{"formula": "In2Al2PAs3", "sg": "No. 160", "xc": "PET-OMat-S+D3(BJ) (machine-learned potential)", "lowest optical phonon at the zone centre (negative if imaginary) [cm⁻¹]": 38.84}
{"formula": "CaNiSe2", "sg": "No. 63", "xc": "GGA-PBEsol", "lowest optical phonon at the zone centre (negative if imaginary) [cm⁻¹]": -63.23}